Compound & Space group & Case & Theory & Remark & Surface energy [J/m²] \\
\hline
monoclinic Cd$_2$Si$_2$AsP$_3$ & C2 & (210) facet & r2SCAN meta-GGA & - & 0.78 \\
orthorhombic YNiSi$_3$ & Cmmm & (010) facet, outermost layer 2 Si, subsurface Ni & r2SCAN meta-GGA & - & 2.10 \\
cubic VTc$_2$As & Fm-3m & (111) facet & r²SCAN+rVV10 & - & 2.54 \\
tetragonal Al$_4$Si$_3$O$_{12}$ & I4$_1$22 & (100) facet & r2SCAN meta-GGA & - & 1.36 \\
tetragonal KPdPS$_4$ & P4$_2$/mnm & (112) facet, outermost layer half a layer of P, subsurface S & r²SCAN+rVV10 & - & 0.44 \\
cubic BaSrAuP & F-43m & (331) facet & r²SCAN+rVV10 & - & 0.73 \\
monoclinic V$_4$Al$_5$ & C2/m & (20-1) facet & r2SCAN meta-GGA & - & 1.83 \\
orthorhombic Ba$_4$Ru$_3$O$_{10}$ & Cmce & (010) facet, outermost layer O, subsurface Ba and RuO & r2SCAN meta-GGA & - & 0.71 \\
monoclinic Ba(BF$_4$)$_2$ & C2/m & (11-1) facet, outermost layer 2 F, subsurface F & r2SCAN meta-GGA & - & 0.22 \\
monoclinic LiCaYMoO$_6$ & Pc & (010) facet & r2SCAN meta-GGA & - & 0.85 \\
orthorhombic LaOs$_2$B$_2$ & Fddd & (111) facet & r2SCAN meta-GGA & - & 1.70 \\
tetragonal NbAs & I4$_1$md & (001) facet & r²SCAN+rVV10 & - & 2.39 \\
triclinic La$_3$YSi$_4$O$_{13}$ & P-1 & (010) facet & r2SCAN meta-GGA & - & 0.89 \\
hexagonal WB$_2$S$_4$ & P-6 & (10-13) facet & r²SCAN+rVV10 & perhaps lowered by a distortion & 1.05 \\
monoclinic AgZnInTe$_3$ & Cm & (112) facet & r²SCAN+rVV10 & - & 0.41 \\
tetragonal Cs$_3$MnF$_7$ & P4/mbm & (110) facet, outermost layer half a layer of Cs$_2$F$_2$, subsurface Cs & r²SCAN+U & - & 0.23 \\